{"compound": "CsK₂AsS₄", "space_group": "I-42m, tetragonal", "method": "HSE06", "computed band gap [eV]": 3.31}
{"compound": "Pb2BiF11", "space_group": "Ibam", "method": "r2SCAN", "avg. Bader vol. (Pb) [Å3]": 12.6, "avg. Bader vol. (Bi) [Å3]": 15.7, "avg. Bader vol. (F) [Å3]": 14.9}